Computed values

crystal & symmetry & system & method & remark & result \\
\hline
Cs$_{2}$LiScBi$_{2}$ & Ibam & - & r2SCAN+rVV10 & - & Bi 6p PDOS per atom integrated over occupied states 4.5; mean energy of the filled bismuth 6p states measured from the valence band edge -1.26 eV \\
InSnVF$_{6}$ & P1 & tin-119 Mössbauer spectra & r2SCAN+rVV10 & - & Sn isomer shift relative to CaSnO$_{3}$ or SnO$_{2}$ 3.75 mm/s; Sn quadrupole splitting 1.35 mm/s; electric field gradient V$_{zz}$ at Sn -16.2 ×10²¹ V/m²; quadrupole asymmetry parameter for tin 0.20 \\
Cr$_{2}$Ge & C2/m & - & DFT (r2SCAN) & - & magnetic moment per atom 0.0 μB/atom \\
AgBi$_{2}$RhO$_{6}$ & R3 & electrons in the conduction band & HSE06 + spin-orbit coupling & - & absolute Seebeck coefficient S(T = 900 K) at doping level N = 1e+18 cm⁻³ -303 μV/K; absolute Seebeck coefficient S(T = 900 K) at doping level N = 1e+19 cm⁻³ -469 μV/K; absolute Seebeck coefficient S(T = 900 K) at doping level N = 1e+20 cm⁻³ -321 μV/K; absolute Seebeck coefficient S(T = 900 K) at doping level N = 1e+21 cm⁻³ -138 μV/K \\
dimagnesium silicate & P$\bar{3}$m1 & p-type carriers & HSE06 + spin-orbit coupling & - & absolute Seebeck coefficient S(T = 900 K) at doping level N = 1e+18 cm⁻³ 809 μV/K; absolute Seebeck coefficient S(T = 900 K) at doping level N = 1e+19 cm⁻³ 611 μV/K; absolute Seebeck coefficient S(T = 900 K) at doping level N = 1e+20 cm⁻³ 413 μV/K; absolute Seebeck coefficient S(T = 900 K) at doping level N = 1e+21 cm⁻³ 220 μV/K \\
β-B2O3 & Cmc21 & S on O's site, site 4a at 0 0.25 0.93 & hybrid DFT (HSE06) & further charges may be stable & E(1+/0) - E$_{VBM}$ 2.20 eV; E$_{CBM}$ - E(1+/0) 8.44 eV; E(0/2-) - E$_{VBM}$ 7.52 eV; E$_{CBM}$ - E(0/2-) 3.11 eV; E(2-/4-) - E$_{VBM}$ 8.39 eV; E$_{CBM}$ - E(2-/4-) 2.25 eV \\
Sr2(NO3)(OH)3 & P-62m & electrons & HSE06 + spin-orbit coupling & - & absolute Seebeck coefficient S(T = 900 K) at doping level N = 1e+18 cm⁻³ -752 μV/K; absolute Seebeck coefficient S(T = 900 K) at doping level N = 1e+19 cm⁻³ -554 μV/K; absolute Seebeck coefficient S(T = 900 K) at doping level N = 1e+20 cm⁻³ -356 μV/K; absolute Seebeck coefficient S(T = 900 K) at doping level N = 1e+21 cm⁻³ -166 μV/K \\
TlCr$_{3}$Se$_{5}$ & C2/m & - & DFT (r2SCAN) & - & magnetic moment per atom 0.3 μB/atom \\
CaTiF$_{5}$ & C2/c & neutral vacant Ca site (Va$_\text{Ca}$), in the calcium-rich limit & r2SCAN+U & - & net moment change -2 μB \\
V$_{2}$CrGa$_{2}$ & C2/m & - & DFT (r2SCAN) & - & volume 14 Å³/atom \\
KSnCl$_{2}$F & P2$_{1}$/m & - & r2SCAN+rVV10 & - & in-plane electron mass 0.62 m_0; density of states effective mass for electrons 0.90 m_0; effective density of states in the conduction band at 300 K 2.2e+19 cm^-3; energy offset of the second conduction band from the first 0.55 eV; hole effective mass 2.1 m_0; m$_{h}$* (∥ layers) 1.6 m_0 \\
I-42d CuInS2(110) on P4/nmm LaOF(100) & - & - & r2SCAN+rVV10 & - & work of separation 1.23 J/m^2; shortest interfacial contact distance 2.04 Å; interface dipole Δ 2.48 eV \\
K2AgZnBr5 & Cmc21 & - & r2SCAN+rVV10 & - & density of states effective mass for electrons 0.41 m_0; effective density of states in the conduction band at 300 K 6.5e+18 cm^-3; energy offset of the second conduction band from the first 0.63 eV; hole effective mass 2.2 m_0; valence band DOS mass 4.3 m_0; VB effective density of states at 300 K 2.2e+20 cm^-3 \\
tristrontium tungstate & C2/m & - & vdW-DF & - & formation energy from the elements -3.1 eV atom⁻¹ \\
Cu$_{2}$Al$_{2}$SeS$_{3}$ & C2 & - & DFT (r2SCAN) & - & elastic constant C$_{11}$ 134 GPa; elastic constant C$_{12}$ 69.4 GPa; elastic constant C$_{13}$ 51.7 GPa; elastic constant C$_{22}$ 113 GPa; elastic constant C$_{23}$ 66.8 GPa; elastic constant C$_{33}$ 132 GPa \\
MnP-type palladium monogermanide & - & (001)-oriented surface & r2SCAN+rVV10 & - & vacuum work function 4.7 eV \\
La3SnO & Pm-3m & -0.8% biaxial strain in the (001) plane & hybrid DFT (HSE06) & - & wavenumber of the lowest-lying optical phonon at the Brillouin zone centre (negative if imaginary) 93.90 cm^-1 \\
Ba$_{2}$RuIrGe$_{2}$ & P$\bar{4}$m2 & - & r2SCAN+rVV10 & - & Ge 4s PDOS per atom integrated over occupied states 1.5; centroid of the occupied Ge 4s PDOS (E$_{F}$ = 0) -8.95 eV; Ge 4p PDOS per atom integrated over occupied states 3.2; centroid of the occupied Ge 4p PDOS (E$_{F}$ = 0) -3.15 eV \\
Mg$_{2}$ZrCo & P4mm & - & DFT (r2SCAN) & - & B$_{0}$ 63 GPa \\
La$_{2}$AuC$_{2}$ & C2/c & - & DFT (r2SCAN) & elastically unstable & elastic constant C$_{44}$ 17.6 GPa; elastic constant C$_{55}$ 24.3 GPa; elastic constant C$_{66}$ 11.6 GPa; elastic constant C$_{15}$ -3.1 GPa; elastic constant C$_{25}$ -13.2 GPa; elastic constant C$_{35}$ 10.0 GPa \\
Ir$_{4}$Ni & R$\bar{3}$m & -3% biaxial (0001) strain at constant perpendicular cell length & DFT (PBEsol) & - & wavenumber of the lowest-lying optical phonon at the Brillouin zone centre (negative if imaginary) 72.96 cm^-1 \\
ScNbB$_{3}$ & Cmcm & - & DFT (r2SCAN) & - & Fermi-level density of states 0.29 per eV per atom \\
Bi2Ir & P2_1/c & - & r2SCAN+rVV10 & - & maximum ρλ over the transport axes 363 ×10⁻¹⁶ Ω m² \\
orthorhombic lanthanum yttriate & Pnma & substitutional F impurity at the O site (F$_\text{O}$), Wyckoff position 8d at (0.19, 0.57, 0.69) & r2SCAN with HSE06 band edges & further charges may be stable & E$_{ZPL}$ (hole capture, initial charge 0) 5.33 eV; E$_{rel}$ (h⁺ capture at q = 0) 1.52 eV; mean energy of the phonons coupled to hole capture by a centre of charge 0 36 meV; classical barrier height E$_{b}$ for nonradiative h⁺ capture at q = 0 2.38 eV; peak photon energy emitted if hole capture by the 0 charge state is radiative 3.81 eV; emission linewidth at 300 K for hole capture by the 0 charge state 0.71 eV \\